DFT-HSE06 gives a platinum dopant on a zirconium site (Pt_Zr) in amorphous zirconium-oxygen (33.3 at.% Zr and 66.7 at.% O) (average over sites) (remark: this method missed its lab check; a learned potential made the glass) a vertical CTL (-3 → -2) vs. VBM of 2.59 eV, a vertical charge transition level below the CBM, charge -3 to -2 of 2.62 eV, a vertical CTL (-4 → -3) vs. VBM of 2.34 eV and a vertical charge transition level below the CBM, charge -4 to -3 of 2.84 eV.